First-principles data

Formula  Symmetry  Functional  Result
GaSiCN  P3m1, trigonal  MS2  unit cell volume (4 atoms) 43.95 Å³
zinc-blende SiGe  F-43m  SCAN  cell volume V 170.4 Å³; number of formula units Z 4
Ca2Mg6SnP6  R-3  r2SCAN  volume of the conventional unit cell (hexagonal axes, 45 atoms) 976.5 Å³; volume per atom 21.70 Å³
ScRh2Sn intermetallic  P4/mmm, tetragonal  HSE06  unit cell volume 65.41 Å³; number of formula units Z 1
MoCo2ZnAl4 intermetallic  I4/mmm, tetragonal  r2SCAN  unit cell volume (16 atoms) 207.7 Å³
Os3Al2Ge2Si  P-4n2, tetragonal  HSE06  unit cell volume (32 atoms) 461.1 Å³; volume per atom 14.41 Å³
NiGa2Se4  I-42m  PBE  cell volume V (14 atoms) 341.1 Å³
cesium strontium vanadium oxide Cs2SrV4O12  P4/mmm, tetragonal  PBEsol  unit cell volume 348.4 Å³; number of formula units Z 1
lithium uranium bromide Li2UBr6  C2/m, monoclinic  PET-OMat-S+D3(BJ) (machine-learned potential)  unit-cell volume 505.6 Å³; number of atoms in the cell 18
calcium lanthanum sulfide CaLaS2  R-3m, rhombohedral  PBEsol  volume of the unit cell (hexagonal axes) 280.2 Å³; number of atoms in the cell 12
double perovskite Ca2InNbO6  -  r²SCAN0  cell volume V 245.4 Å³; number of formula units Z 2; volume per atom 12.27 Å³
ScTlS2  P63/mmc  PET-OMat-S (machine-learned potential)  unit cell volume (Z = 2) 188.3 Å³